First-principles data

DFT (r2SCAN) run on W2NiLi2O8 (P-1, #2) finished: upper limit of the electrochemical stability window vs. Li = 3.85 V, reduction limit V_red (vs. Li) = 2.46 V, Li capacity of the first oxidation step = 71 mAh/g, Li capacity of the first reduction step = 94 mAh/g